Computed values

* orthorhombic Rh2CuZn3 (Cmmm): DFT-r2SCAN unit cell volume (12 atoms) 156.7 Å³, volume per atom 13.06 Å³
* CrGaV2O8 (C2/m): DFT-PBEsol unit cell volume 274.3 Å³, number of atoms in the cell 24
* hexagonal Lu2TaAlC2 (P63/mmc): DFT-r2SCAN unit cell volume (Z = 2) 192.1 Å³, volume per atom 16.01 Å³
* monoclinic PbSi2 (C2/m): DFT (LDA) unit cell volume (Z = 4) 292.1 Å³
* orthorhombic HfCoSi (Pnma): DFT-r2SCAN unit cell volume 172.0 Å³, number of atoms in the cell 12
* trigonal BAlN2 (P3m1): DFT (LDA) unit cell volume (Z = 1) 32.06 Å³
* orthorhombic CeCoGe3 (Fmm2): DFT (LDA) unit cell volume (Z = 4) 342.9 Å³
* monoclinic HfPt2Se5Te (Cm): PET-OMat-S (machine-learned potential) (remark: doubtful: it relaxed to a cell whose proportions differ from the given one's by over 8%) unit cell volume (Z = 2) 485.0 Å³
* monoclinic GePb2O6 (C2): DFT-PBE unit cell volume 249.7 Å³, number of atoms in the cell 18
* monoclinic Au2HgSnSeTe3 (Cm): vdW-DF3-opt2 (remark: doubtful: the cells may differ in a second way, such as a distortion that only some of them made, so their differences needn't come from the stated change) unit cell volume (Z = 2) 503.8 Å³
* monoclinic Sr4Mg2Bi3P (Cm): DFT-r2SCAN unit cell volume 675.6 Å³, number of formula units Z 2
* tetragonal TiSb2 (I4/mcm): MACE-MPA-0 (machine-learned potential) unit cell volume (12 atoms) 258.1 Å³, volume per atom 21.51 Å³
* orthorhombic Na2CaPd2 (Pnma): DFT-r2SCAN unit cell volume 456.2 Å³, number of atoms in the cell 20, volume per atom 22.81 Å³
* CuH (Fm-3m): DFT-r2SCAN unit cell volume 57.04 Å³, number of atoms in the cell 8
* orthorhombic In2NSb (Pmc21): DFT-r2SCAN unit cell volume 190.5 Å³, number of atoms in the cell 8
* NaIn3Sb2Te2 (P-4m2): DFT-r2SCAN unit cell volume 295.5 Å³, number of atoms in the cell 8